| compound | space group | theory | result |
|---|---|---|---|
| Y6ScPd3 | Cmc21 | DFT-r2SCAN | energy above the hull (EAH) 86 meV/atom; cohesive energy of the solid 4.60 eV/atom; DOS at the Fermi level 0.88 per eV per atom; unrenormalized Sommerfeld coefficient γ0 20.7 mJ/(mol K²); ρ 5.57 g/cc |
| Ba3Mg2 | P4/mmm | DFT-r2SCAN | energy above the hull (EAH) 16 meV/atom; cohesive energy of the solid 1.95 eV/atom; DOS at the Fermi level 0.87 per eV per atom; unrenormalized Sommerfeld coefficient γ0 10.25 mJ/(mol K²); ρ 3.24 g/cc |
| Ba3Pt2Ga2 | Immm | DFT-r2SCAN | energy above the hull (EAH) 70 meV/atom; cohesive energy of the solid 4.05 eV/atom; DOS at the Fermi level 0.58 per eV per atom; unrenormalized Sommerfeld coefficient γ0 9.59 mJ/(mol K²); ρ 7.59 g/cc; SOC-corrected formation energy -0.721 eV/atom |
| Sr2AuIn | P21/m | DFT-r2SCAN | energy above the hull (EAH) 68 meV/atom; cohesive energy of the solid 2.98 eV/atom; DOS at the Fermi level 0.67 per eV per atom; unrenormalized Sommerfeld coefficient γ0 6.28 mJ/(mol K²); ρ 6.12 g/cc; SOC-corrected formation energy -0.630 eV/atom |
| VRuSi | Ima2 | DFT-r2SCAN | energy above the hull (EAH) 52 meV/atom; cohesive energy of the solid 5.80 eV/atom; DOS at the Fermi level 0.56 per eV per atom; unrenormalized Sommerfeld coefficient γ0 3.96 mJ/(mol K²); ρ 7.42 g/cc |
| Ca2RhPt4Ge3 | P-4m2 | DFT-r2SCAN | energy above the hull (EAH) 107 meV/atom; cohesive energy of the solid 5.14 eV/atom; DOS at the Fermi level 0.53 per eV per atom; unrenormalized Sommerfeld coefficient γ0 12.6 mJ/(mol K²); ρ 10.73 g/cc; SOC-corrected formation energy -0.725 eV/atom |
| VMn3P4 | Pm | DFT-r2SCAN | energy above the hull (EAH) 10 meV/atom; cohesive energy of the solid 4.13 eV/atom; DOS at the Fermi level 0.42 per eV per atom; unrenormalized Sommerfeld coefficient γ0 7.92 mJ/(mol K²); ρ 5.29 g/cc |
| Mg5TiPt6 | Immm | DFT-r2SCAN | energy above the hull (EAH) 3 meV/atom; cohesive energy of the solid 4.87 eV/atom; DOS at the Fermi level 0.28 per eV per atom; unrenormalized Sommerfeld coefficient γ0 8.0 mJ/(mol K²); ρ 11.95 g/cc; SOC-corrected formation energy -0.898 eV/atom |
| YCdZn | P-62m | DFT-r2SCAN | energy above the hull (EAH) 0.0 meV/atom; cohesive energy of the solid 2.64 eV/atom; DOS at the Fermi level 0.58 per eV per atom; unrenormalized Sommerfeld coefficient γ0 4.11 mJ/(mol K²); ρ 6.77 g/cc |
| AuZnBi | Cmcm | r²SCAN+rVV10 | energy above the hull (EAH) 111 meV/atom; cohesive energy of the solid 2.72 eV/atom; DOS at the Fermi level 0.28 per eV per atom; unrenormalized Sommerfeld coefficient γ0 1.98 mJ/(mol K²); ρ 11.82 g/cc; SOC-corrected formation energy -0.043 eV/atom |
| CaCo2Si3 | Cmcm | DFT-r2SCAN | energy above the hull (EAH) 9 meV/atom; cohesive energy of the solid 4.77 eV/atom; DOS at the Fermi level 0.31 per eV per atom; unrenormalized Sommerfeld coefficient γ0 4.44 mJ/(mol K²); ρ 4.72 g/cc |
| Ni2MnRhO6 | R3 | r²SCAN+U | energy above the hull (EAH) 87 meV/atom; DOS at the Fermi level 0.42 per eV per atom; unrenormalized Sommerfeld coefficient γ0 9.8 mJ/(mol K²); ρ 6.31 g/cc |